Calculated properties

Calculations on the Mo-Cr-Al compound MoCrAl in I4mm, no. 107 with r2SCAN yield a Neel temperature of 1210 K, a mean field temperature of 1490 K, a Curie Weiss temperature of 624 K, a magnon bandwidth of 959 meV and a fastest magnon speed of 160 km/s. With r2SCAN, we obtain for a (11-20) film of Pt-Ag compound Pt₂Ag (approximately 12 Å thick, {110} in cubic notation, with copper replacing the outermost silver) a density of states within about 0.2 eV of the Fermi level of 1.097 states/eV per atom. Calculations on LiInI2 in Pnma with r2SCAN+rVV10 yield a mean Bader basin volume (Li) of 4.0 Å³, a mean Bader basin volume (In) of 32.0 Å³ and a mean Bader basin volume (I) of 51.0 Å³. With r2SCAN, we obtain for BaPd5Sb3 in Cmcm an electrons per atom (filled shells, Ba 5p) of 6.0, a band centre from the Fermi level (filled shells, Ba 5p) of -13.99 eV, an electrons per atom (filled shells, Pd 4d) of 9.4, a band centre from the Fermi level (filled shells, Pd 4d) of -3.20 eV, an electrons per atom (filled shells, Sb 5s) of 1.6 and a band centre from the Fermi level (filled shells, Sb 5s) of -10.02 eV. Calculations on fangite (Tl₃AsS₄) with r2SCAN yield a formation energy of -0.39 eV/atom. With r2SCAN, we obtain for Y₆Al₂SiS₁₄ in P3, no. 143 an electrons per atom (filled shells, Y 4d) of 1.7, an electrons per atom (filled shells, Al 3p) of 1.7, an electrons per atom (filled shells, Si 3p) of 2.2, an electrons per atom (filled shells, S 3p) of 4.7 and a band centre from the valence band top (filled shells, S 3p) of -2.17 eV. With r2SCAN, we obtain for the Pd-Pt-Au compound Pd₃Pt₂Au₃ in Immm, no. 71 a unscreened plasma energy of free electrons of 5.58 eV, a least unscreened plasma energy over polarisations of 5.10 eV, a plasmonic quality −ε1/ε2 at 633 nm of 0.71, a sunlight absorbed by an opaque piece of 29 %, a daylight through a 10 nm film of 26 % and a width of hyperbolic range of 0.00 eV. Calculations on NiGeTaO₆ in P4₂nm, no. 102 with r2SCAN+U yield an effective density of valence states at 300 K of 1.7e+20 per cm³, a distance to the next valence band of its spin of 0.13 eV and a distance to the valence top of the other spin of 0.04 eV.